Simulation summary

## BaGaF₅ (P2₁2₁2₁)
r2SCAN+rVV10 results
net magnetic moment: 0.00 μB per formula unit

## Y₅Si₂B₈ (P4/mbm)
r2SCAN meta-GGA results
total spin moment: 0.00 μB/formula unit

## AgIn₃Sb₂Te₂ (P-4m2)
HSE06+D3 results
net magnetic moment: 0.00 μB per formula unit

## NaVCoP2 (I-4m2)
r2SCAN meta-GGA results
remark: another spin order may be lower
net moment: 1.90 μB/formula unit

## TlMoCl4 (C2/m)
HSE06 hybrid DFT results
net moment per formula unit: 0.00 μB

## MnAu2 (I4/mmm)
r2SCAN meta-GGA results
magnetic moment per formula unit: 4.22 μB

## Mg₄MnO₅ (I4/mmm)
GGA-PBEsol results
remark: another spin order may be lower
total magnetization per formula unit: 4.72 Bohr magnetons

## RuFeIr4 (Pmmm)
optB88-vdW results
net magnetic moment: 2.0 μB per formula unit

## Rb₂LiVCl₆ (R-3m)
r2SCAN+U results
remark: the magnetic order is undecided
magnetic moment: 2.0 μB per formula unit

## hexagonal zirconium ruthenium phosphide
r2SCAN meta-GGA results
total magnetization per formula unit: 0.00 Bohr magnetons

## Fe₅Co (P2/m)
r2SCAN meta-GGA results
total spin moment: 14.94 μB/formula unit

## monoclinic Cu₂SiS₃ (Cc)
r2SCAN meta-GGA results
magnetic moment per formula unit: 0.00 μB

## Ag8Cd (I4/mmm)
r2SCAN meta-GGA results
magnetic moment: 0.00 μB per formula unit

## Cs₂WF₆ (P-3m1)
r2SCAN+U results
magnetic moment: 2.00 μB/formula unit

## Mn₈Al (Fmmm)
r2SCAN meta-GGA results
net magnetisation: 0.00 μB per formula unit

## ZrTc (Pm-3m)
r2SCAN meta-GGA results
total spin moment: 0.00 μB per formula unit

## SrCa₃Bi₂O₂ (Fmm2)
rev-vdW-DF2 results
net magnetisation: 0.00 μB per formula unit

## Y₂CuGe₃ (Fmmm)
r2SCAN+rVV10 results
magnetic moment per formula unit: 0.00 μB

## Sc₄ZrTi₆Mn₅P₈ (Cmm2)
r2SCAN meta-GGA results
remark: doubtful; another spin order may be lower
total spin moment: 10.10 μB/formula unit

## HgAu₂O₂ (P4₁2₁2)
r2SCAN+rVV10 results
magnetic moment per formula unit: 0.00 μB

## AgBi₂PuO₈ (C2/m)
r2SCAN meta-GGA results
total magnetic moment: 0.00 μB per formula unit

## stannite copper iron tin sulphide
PBEsol+SOC results
remark: not the ground state
total magnetic moment per formula unit: 3.75 μB

## Ba₆HgTe₃I₂ (C2/m)
r2SCAN+rVV10 results
total magnetic moment: 0.00 μB per formula unit

## rhombohedral chromium sesquiselenide
HSE06 hybrid DFT results
total magnetic moment: 6.00 μB per formula unit

## HfTiV₂O₈ (Immm)
GGA-PBEsol results
remark: another spin order may be lower
net moment: 2.00 μB/formula unit

## Na₃ScCl₆ (R-3)
r2SCAN+rVV10 results
magnetic moment per formula unit: 0.00 μB

## CuNiTe₂O₈ (P2₁/c)
HSE06 hybrid DFT results
net moment per formula unit: 0.00 μB

## Ba₅Si₂N₆ (P2₁2₁2₁)
r2SCAN meta-GGA results
net magnetic moment: 0.00 μB per formula unit

## HgGaI₄ (P-1)
optB86b-vdW results
total spin moment per formula unit: 0.00 μB

## Sr₂RuP (P4/nmm)
r2SCAN meta-GGA results
net moment: 0.3 μB/formula unit

## A-site-ordered perovskite LaCu₃Cr₄O₁₂
r2SCAN meta-GGA results
magnetic moment per formula unit: 0.00 μB

## MnGe₇O₁₆ (Immm)
HSE06 hybrid DFT results
total spin moment: 0.00 μB/formula unit